tetragonal Y₃RuAg₂ (space group P4/mmm)
functional: r²SCAN
permittivity at 633 nm (ε1): -2.5
permittivity at 633 nm (ε2): 13

tetragonal In₄Se₅S (space group I4̄m2)
functional: r2SCAN+rVV10
computed band gap: 0.80 eV

monoclinic RbCuGaF₆ (space group C2)
functional: r²SCAN
electron mass (along b): 20 m_e
electron mass (at 9° from the normal to the bc plane): 32 m_e

orthorhombic In₂GeS₄ (space group Pnma)
functional: r²SCAN
highest phonon frequency: 342 cm-1
mean phonon frequency: 185 cm-1
Debye temperature of the mean phonon frequency: 355 K
widest phonon gap: 13 cm-1
zero point energy: 34.4 meV/atom
isochoric specific heat at 298 K: 0.374 J/(g K)

cubic Sr₃NF₃ (space group Pm3̄m)
functional: r²SCAN
distance to the next valence band: 0.00 eV

melt-quenched amorphous Sb–Te–Se (35 at.% Sb, 37 at.% Te and 28 at.% Se)
functional: r2SCAN with HSE06's shift
remark: a learned potential made the glass
refractive index at 1550 nm: 4.475

NdZn(110) with a 1T'-MoTe₂(001) overlayer
functional: r2SCAN+rVV10
work of separation: 1.35 J/m²
shortest distance across: 2.72 Å
contact potential: 1.45 eV

CaAu2SnSe4 (space group I222)
functional: r2SCAN+rVV10
gap slope with pressure: -172 meV/GPa
computed gap slope with log volume: 4.30 eV
computed least direct gap slope with log volume: 4.29 eV
hydrostatic bulk modulus: 25.0 GPa

orthorhombic ZrBiSe (space group Immm), cell parameters taken from ZrSbSe
functional: LDA
computed band gap: 0.00 eV

Ge/In₀.₁₈₇₅Al₀.₈₁₂₅As₀.₄₃₇₅P₀.₅₆₂₅ heterojunction on GaAs(110)
functional: HSE06 with spin–orbit coupling
remark: this method failed a lab check: barrier for electrons
electron barrier from the first layer into the second: -0.00204 eV

orthorhombic LiCuMnCl₄ (space group Imma)
functional: r2SCAN+U+rVV10
shear modulus: 17 GPa
Young's modulus: 44 GPa

CoZr4S8 (space group C2/m)
functional: r²SCAN
volume: 20.5 Å³/atom

triclinic AgCuCd₂F₈ (space group P1̄)
functional: r²SCAN
electron density of states mass: 13 m_e
effective density of conduction states at 300 K: 1.2e+21 per cm³
distance to the next conduction band of its spin: 1.87 eV
distance to the conduction bottom of the other spin: 1.09 eV
hole mass: 20 m_e
hole density of states mass: 11 m_e

tetragonal SrIr₃Ga₄ (space group P4/mmm)
functional: r²SCAN
remark: metallic, and in good metals electrons carry most of the heat
bulk over shear modulus: 3.68
longitudinal sound speed: 4.15 km/s
transverse sound speed: 1.85 km/s
mean sound speed: 2.09 km/s
Debye temperature: 236 K
minimum lattice thermal conductivity: 0.63 W/(m K)

hexagonal PtPd₃Ge₂ (space group P6̄m2)
functional: r²SCAN
formation energy: -0.38 eV/atom

tetragonal Lu₄BiSbS₄ (space group P4/mmm)
functional: MACE-MPA-0 (machine-learned potential)
remark: doubtful: it relaxed to a cell whose proportions differ from the given one's by over 8%
volume: 26.1 Å³/atom

monoclinic Cu₂CdIn₂Se₅ (space group Cm)
functional: r2SCAN+rVV10
nearest neighbours (Cu–Se): 2.39 Å
nearest neighbours (In–Se): 2.58 Å
nearest neighbours (Cd–Se): 2.60 Å

cubic Au₃VSe₄ (space group P4̄3m)
functional: r2SCAN+rVV10
remark: without LO-TO splitting
highest zone-center phonon frequency: 282 cm-1

tetragonal Ag₂BeSnSe₄ (space group I4̄2m)
functional: HSE
computed least direct gap: 0.73 eV

rhombohedral HoAl₃(BO₃)₄ (space group R32), silicon replacing boron, Wyckoff position 9e (0.44, 0, 0.5), at the chemical potential limit most favorable to the defect
functional: r2SCAN with HSE06 band edges
remark: further charges may be stable
formation energy with Fermi level at valence band top (charge +1): -2.43 eV
formation energy with Fermi level at valence band top (charge 0): 3.50 eV
formation energy with Fermi level at valence band top (charge -1): 8.33 eV

monoclinic Tl₂Mg₂US₆ (space group C2/m)
functional: r2SCAN+rVV10 shifted to the HSE06 gap
computed onset above band gap: 0.23 eV
onset of direct absorption at 10 per μm: 2.75 eV
direct absorption at 589 nm: 0.00 per μm
efficiency of an ideal solar cell 0.5 μm thick by direct absorption: 14.3 %

fluorite-type LuH2 (space group Fm-3m), +3% shear strain between [001] and [110]
functional: r²SCAN
density of states within about 0.2 eV of the Fermi level: 0.181 states/eV per atom
mean Fermi velocity: 7.673 10⁵ m/s
Drude plasma energy (mean over directions): 5.259 eV
resistivity times mean free path, ρλ (mean over directions): 13.94 10⁻¹⁶ Ω m²
energy relative to the unstrained cell: 2.459 meV/atom
shear stress: 2.539 GPa

cubic ErP (space group Fm3̄m), dilute fluorine replacing phosphorus
functional: r²SCAN
change of volume: -6.4 Å³ per solute atom

orthorhombic TiCoRhPt (space group Pmmm)
functional: r²SCAN
elastic constant (C44): 180 GPa
elastic constant (C55): 136 GPa
elastic constant (C66): 137 GPa

monoclinic Mg₆Ag₅Ge (space group P2/m)
functional: r²SCAN
field gradient Vzz (Ge): 1.72 ×10²¹ V/m²
field gradient's asymmetry (Ge): 1
quadrupole coupling size (Ge): 8.17 MHz
highest NQR line (Ge): 1.24 MHz

KGeBi (space group R3m)
functional: GGA-PBEsol
elastic constant C44: 13.31 GPa
Poisson's ratio (Hill average): 0.242
longitudinal speed of sound in a polycrystal: 2.922 km/s
transverse speed of sound in a polycrystal: 1.704 km/s
elastic Debye temperature: 174.6 K

AgMo3O6(PO4)2 (space group P21/m), (10-1) surface, ending in O over MoO3, from the bulk band edges
functional: r2SCAN+U
surface electron affinity: 5.26 eV

monoclinic MgZn₂TeO₆ (space group C2/c)
functional: r²SCAN
bulk modulus: 98 GPa

tetragonal ScZnIn₂ (space group P4/mmm)
functional: r²SCAN
bulk modulus: 75 GPa

B1 CaSe, europium replacing calcium, in the growth environment that most promotes this defect
functional: r2SCAN+rVV10 with HSE06 band edges
formation energy with Fermi level at valence band top (charge +1): -0.80 eV
formation energy with Fermi level at valence band top (charge 0): 0.08 eV

tetragonal TiBiH (space group P4/nmm)
functional: r2SCAN+rVV10
net spin moment (with spin-orbit coupling): 0.07 μB per formula unit

tetragonal CoIr (space group I4₁/amd)
functional: r²SCAN
resistivity times mean free path along worst axis: 7.51 ×10⁻¹⁶ Ω m²
spin polarisation of current: -29 %